DFT results

compound  symmetry  case  method  result
IrCrSrO$_{6}$  #149  -  r2SCAN+U and HSE06  static relative permittivity 13.0
SnV$_{3}$O$_{8}$  #3  -  r²SCAN  reflectivity at 589 nm 14.68 %; refractive index at 589 nm 2.238; extinction coefficient at 589 nm 0.092; refractive index at 193 nm 2.153
Ga$_{3}$AgAsPSe$_{2}$  #3  P2 ordered phase  HSE06  density 5.179 g/cm3; nearest-neighbor distance averaged over all atoms 2.434 angstrom; lattice parameter a 5.583 angstrom; lattice constant b 11.94 angstrom; unit-cell parameter c 8.834 angstrom; conventional unit cell angle β 108.4 deg
ThMn4Al8  I4/mmm  -  r²SCAN  net magnetization 0.00 μ_B/atom